DFT results

CaCm(PO4)2 (P-1) was studied in r²SCAN, where its Cm local moment mCm equals 6.30 μ_B. K2NaNpCl6 (P21/c) was studied in r2SCAN+rVV10, where its local magnetic moment on Np equals 3.68 μ_B. Within r2SCAN+rVV10, RbAgPu2Se4 (Cmcm) is found to have a local magnetic moment on Pu of 4.84 μ_B. CsZn2PuBr8 (R-3) was studied in r2SCAN+U, where its local magnetic moment on Pu equals 4.82 μ_B. Within r2SCAN+U, Ba4Ta3VO12 (Im-3m) is found to have a local magnetic moment on Ta of -0.08 μ_B and a local magnetic moment on V of 2.03 μ_B. CaCu3Co4O12 (Im-3) was studied in r²SCAN, where its local magnetic moment on Co equals 0.16 μ_B and its local magnetic moment on O equals 0.03 μ_B. Within r2SCAN+rVV10, Tl2UPu2S6 (C2/m) is found to have a local magnetic moment on U of 1.93 μ_B and a local magnetic moment on Pu of 4.72 μ_B. Within r²SCAN, SrCa2LaCo (P4/mmm) is found to have a local magnetic moment on Sr of 0.07 μ_B, a local magnetic moment on Ca of -0.04 μ_B, a local magnetic moment on La of -0.11 μ_B and a local magnetic moment on Co of 1.02 μ_B. Within r²SCAN, HfZrNiCu (Amm2) is found to have a local magnetic moment on Zr of 0.13 μ_B, a local magnetic moment on Ni of 0.08 μ_B and a local magnetic moment on Cu of 0.03 μ_B. URh3B (Pm-3m) was studied in r²SCAN, where its local magnetic moment on U equals 2.08 μ_B and its local magnetic moment on Rh equals -0.06 μ_B. Ca3EuI8 (R-3m) was studied in r2SCAN+rVV10, where its local magnetic moment on Eu equals 6.92 μ_B. Within r2SCAN+rVV10, BaCaCuAl (R3m) is found to have a local magnetic moment on Ba of 0.10 μ_B. Within r²SCAN, EuWO4 (I41/a) is found to have a local magnetic moment on Eu of 6.66 μ_B and a local magnetic moment on W of 0.06 μ_B. FeCoSi2 (P21) was studied in r²SCAN, where its local magnetic moment on Fe equals 0.74 μ_B and its local magnetic moment on Co equals 0.50 μ_B. Within r2SCAN+rVV10, Rb2Y2PaSe6 (C2/m) is found to have a local magnetic moment on Pa of 0.97 μ_B. Within r²SCAN, MoFeAs2 (Pmc21) is found to have a local magnetic moment on Mo of 0.08 μ_B and a local magnetic moment on Fe of 2.45 μ_B. Within r²SCAN, Sc3ZrCo (C2/m) is found to have a local magnetic moment on Zr of 0.05 μ_B and a local magnetic moment on Co of 0.07 μ_B. Within r2SCAN+rVV10, CuMnIn2Te4 (I-42m) is found to have a local magnetic moment on Mn of 4.19 μ_B and a local magnetic moment on In of -0.04 μ_B. AgNi2AuO4 (P-6m2) was studied in r2SCAN+U, where its local magnetic moment on Ag equals -0.09 μ_B, its local magnetic moment on Ni equals 1.33 μ_B and its local magnetic moment on Au equals -0.14 μ_B. C20H20Cl2CoN4O10 (P-1) was studied in r2SCAN+rVV10, where its local magnetic moment on Co equals 2.54 μ_B. Fe2Pd6Ag (C2/m) was studied in r²SCAN, where its local magnetic moment on Fe equals 3.41 μ_B. Within r²SCAN, Na2Cu2MnTe4 (C2/m) is found to have a local magnetic moment on Cu of -0.05 μ_B and a local magnetic moment on Mn of 4.15 μ_B. K2VCl6 (Immm) was studied in r2SCAN+U+rVV10, where its local magnetic moment on V equals 0.96 μ_B. Rb2SrPuBr6 (P21/c) was studied in r2SCAN+U, where its local magnetic moment on Pu equals 5.60 μ_B.